DFT results

formula	space group	case	theory	remark	result
HgCd3Te4	P-4m2	F on Te's site, site 2g at 0 0.5 0.13	HSE	further charges may be stable	(−/+) CTL above the VBM 1.07 eV; (−/+) CTL below the CBM 0.04 eV
CaZr2TeO8	Cmmm	Li on Ca's site	r2SCAN with HSE06 band edges	-	(−/0) CTL above the VBM 0.82 eV; (−/0) CTL below the CBM 3.12 eV
amorphous In2O3	-	Ni on In's site, mean over sites	r²SCAN	the same calculation in HSE06 failed its lab check; a learned potential made the glass	(0/+) CTL above the VBM 0.59 eV; (−/0) CTL above the VBM 1.19 eV
ZnMo2O7	P2_1, monoclinic	Nb replacing Mo (Nb_{Mo}), at (0.39, 0.62, 0.34), Wyckoff 2a	HSE	further charges may be stable	(−/+) CTL above the VBM 1.85 eV; (−/+) CTL below the CBM 3.00 eV